Calculated properties

stannite CuZn2InS4, Mg substituting for In, Δμ at the growth limit of lowest defect ΔHf / r²SCAN with HSE06 band edges (remark: further charges may be stable) / defect formation energy of the 0 charge state for EF at the valence band edge: 0.89 eV / defect formation energy of the -1 charge state for EF at the valence band edge: 1.25 eV
strontium tin oxide SrSn3O4 in P-62c / hybrid DFT (HSE06) / computed electronic band gap: 2.35 eV